Computed values

At the r²SCAN+rVV10 level, Eu2PI in R-3m, rhombohedral shows a local magnetic moment on Eu of 6.80 μB and a local magnetic moment on P of -0.12 μB.
At the r²SCAN+rVV10 shifted to the HSE06 gap level, C15H16N2O3 in P-1, triclinic shows a refractive index n (λ → ∞) of 1.74, a high-frequency dielectric constant of 3.03, an index of refraction at 589 nm of 1.78, an optical birefringence (λ → ∞) of 0.273, an optical birefringence at 589 nm of 0.317 and a νd of 23.
According to r2SCAN meta-GGA, Pt5Cu2Ga in Pbam, orthorhombic has a bare Drude plasma energy of 4.14 eV, a lowest of the three principal unscreened plasma energies of 3.42 eV, a lowest-energy plasmon of 21.50 eV, a plasmonic FOM (−Re ε/Im ε) at 633 nm of 0.62, a solar absorptance αs (opaque) of 30 % and a luminous transmittance of a 10 nm thick film of 22 %.
According to r²SCAN+U+rVV10 shifted to the HSE06 gap, C10H16CoO10 in P-1, triclinic has a refractive index at 589 nm in a direction 49° from the a axis of 1.51, an index of refraction at 589 nm for light polarized 37° from the c-axis of 1.78 and a refractive index at 589 nm in a direction 42° from the a axis of 1.81.
At the r2SCAN meta-GGA level, shandite-type Pd3Tl2S2 shows a (ρλ)_max (worst transport axis) of 25.8 ×10⁻¹⁶ Ω m².
At the r2SCAN meta-GGA level, Se_S^{0} in TaW3S2Se6 in P-6m2, hexagonal (48-atom cell, chemical potentials of the pure elements) (remark: doubtful: it includes the strain energy of another functional's geometry) shows a defect formation energy of 0.40 eV.
At the DD-RSH-CAM level, YHCl2 in P63/mmc (+0.5% uniaxial strain along [1-100]) shows a computed minimum direct band gap of 6.598 eV.
At the r2SCAN meta-GGA level, Li(H2SeO3)(HSeO3) in Pc shows a valence-band hole effective mass at an angle of 20° to the reciprocal axis a* of 2.1 m₀, an effective mass of holes at 20° to the c-axis of 4.3 m₀ and a m*h,b of 4.6 m₀.